r2SCAN+U predicts that PbTiF5 (space group C2/c) has a nearest neighbours (Ti–F) of 1.90 Å and a nearest neighbours (Pb–F) of 2.41 Å. r2SCAN gives intermetallic PdAu4 (space group C2/m) a nearest neighbours (Au–Au) of 2.82 Å and a nearest neighbours (Pd–Au) of 2.82 Å. r2SCAN predicts that intermetallic V5Mo4Al (space group P4/mmm) has a nearest neighbours (V–Mo) of 2.59 Å and a nearest neighbours (V–Al) of 2.68 Å. r2SCAN gives Cs2RbEuF6 (space group P21/c) a nearest neighbours (Eu–F) of 2.23 Å, a nearest neighbours (Rb–F) of 2.74 Å and a nearest neighbours (Cs–F) of 2.99 Å. r2SCAN+rVV10 predicts that CaLaSe2 (space group P4/mmm) has a nearest neighbours (Ca–Se) of 3.00 Å and a nearest neighbours (La–Se) of 3.00 Å. r2SCAN gives the hafnium iridium silicide Hf2IrSi2 (space group Immm) a nearest neighbours (Si–Si) of 2.36 Å, a nearest neighbours (Ir–Si) of 2.38 Å and a nearest neighbours (Hf–Si) of 2.79 Å. r2SCAN predicts that the gadolinium iron silicide GdFeSi (space group P4/nmm) has a nearest neighbours (Fe–Si) of 2.43 Å and a nearest neighbours (Gd–Si) of 2.94 Å. r2SCAN predicts that Ag2GeS3 (space group Imm2) has a nearest neighbours (Ge–S) of 2.17 Å and a nearest neighbours (Ag–S) of 2.53 Å. r2SCAN gives Zr5Mo (space group C2/m) a nearest neighbours (Zr–Mo) of 2.79 Å and a nearest neighbours (Zr–Zr) of 3.06 Å. r2SCAN predicts that intermetallic LaY2Ir9 (space group R-3m) has a nearest neighbours (Ir–Ir) of 2.63 Å, a nearest neighbours (Y–Ir) of 3.06 Å and a nearest neighbours (La–Ir) of 3.07 Å. r2SCAN predicts that CsSb2F7 (space group C2/c) has a nearest neighbours (Sb–F) of 1.94 Å and a nearest neighbours (Cs–F) of 3.02 Å. r2SCAN gives the barium zinc germanide Ba4Zn3Ge (space group Pmm2) a nearest neighbours (Zn–Zn) of 2.58 Å, a nearest neighbours (Zn–Ge) of 2.73 Å, a nearest neighbours (Ba–Zn) of 3.42 Å and a nearest neighbours (Ba–Ge) of 3.47 Å.